Crystal, Space group, Functional, Remark, Result
tetragonal Ni3Co4Al, "P4/mmm, no. 123", PBEsol+DMFT, -, linear specific heat coefficient γ 114.48 mJ/(mol K²)
LaNi2Ga, P63/mmc, PBEsol+DMFT, -, linear specific heat coefficient γ 9.816 mJ/(mol K²)
tetragonal Ti5Ni3, "P4/mmm, no. 123", PBEsol+DMFT at 600 K with a fixed double counting, -, magnetic-ion contribution to the states at the poorer edge of the DMFT gap (0 if there is no gap or a wide band sets it) 0.00 %; electronic heat capacity coefficient by DMFT 25.44 mJ/(mol K²)
rhombohedral Mg3Ga2Se6, "R3, no. 146", "a learned potential, quasi-harmonic to first order, at constant pressure, on a structure that the potential relaxed and DFT didn't", -, MLIP-predicted specific heat at constant pressure at 300 K 255 J/(mol K)
amorphous Si90Li10 oxide, -, r2SCAN+rVV10, a learned potential made the glass, phonon entropy at 300 K 1.71 k_B per atom; zero-point vibrational energy 103 meV atom⁻¹
Ba3In4Ge2, C2/m, DFT (r2SCAN), -, energy above hull (E_hull) 35 meV atom⁻¹; atomisation energy per atom 3.22 eV/atom; total DOS at the Fermi energy 0.35 per eV per atom; Sommerfeld parameter γ from the bare DOS at E_F 7.47 mJ/(mol K²); volumetric mass density 5.69 g cm⁻³
Ba2NF, R-3m, DFT (r2SCAN), -, softest optical mode frequency at q = 0 (negative if unstable) 58.32 cm^-1; coefficient of linear expansion at 300 K averaged over the three principal axes 19.53 ×10⁻⁶ K⁻¹; average Grüneisen parameter at 300 K 1.782; heat capacity at constant pressure (300 K) 97.72 J/(mol K); entropy at 298.15 K 155.32 J/(mol K)
Os2Co3Ge, P-3m1, PBEsol+DMFT, -, linear specific heat coefficient γ 23.892 mJ/(mol K²)
La5Mg3, Cmmm, DFT (r2SCAN), -, energy above hull (E_hull) 63 meV atom⁻¹; atomisation energy per atom 3.14 eV/atom; total DOS at the Fermi energy 1.24 per eV per atom; Sommerfeld parameter γ from the bare DOS at E_F 23.44 mJ/(mol K²); volumetric mass density 4.79 g cm⁻³
Co3AuSb12, R-3, r2SCAN+rVV10, -, energy above hull (E_hull) 49 meV atom⁻¹; atomisation energy per atom 3.35 eV/atom; total DOS at the Fermi energy 0.44 per eV per atom; Sommerfeld parameter γ from the bare DOS at E_F 16.5 mJ/(mol K²); volumetric mass density 7.84 g cm⁻³; ΔH_f (incl. SOC) -0.076 eV/atom
orthorhombic Sc2Cu2Ge3, "Cmcm, no. 63", DFT (r2SCAN), -, energy above hull (E_hull) 44 meV atom⁻¹; atomisation energy per atom 4.49 eV/atom; total DOS at the Fermi energy 0.26 per eV per atom; Sommerfeld parameter γ from the bare DOS at E_F 4.27 mJ/(mol K²); volumetric mass density 6.29 g cm⁻³
monoclinic NbVAs2Te2, "C2/c, no. 15", PBEsol+DMFT, -, linear specific heat coefficient γ 44.238 mJ/(mol K²)